Computed values

According to DFT (PBEsol), Ta3Cu (Pm-3n) has a wavenumber of the lowest-lying optical phonon at the Brillouin zone centre (negative if imaginary) of 67.03 cm-1, an average linear CTE at 300 K of 7.927 ppm/°C, a Grüneisen parameter at 300 K of 1.911, a Cp(300 K) of 100.96 J/(mol K) and a third-law entropy at 298.15 K of 161.68 J/(mol K).
According to DFT (r2SCAN), In2Al3Sb5 (I-4m2) has a wavenumber of the lowest-lying optical phonon at the Brillouin zone centre (negative if imaginary) of 39.19 cm-1, an average linear CTE at 300 K of 4.410 ppm/°C, a Grüneisen parameter at 300 K of 0.547, a Cp(300 K) of 233.8 J/(mol K) and a third-law entropy at 298.15 K of 374.6 J/(mol K).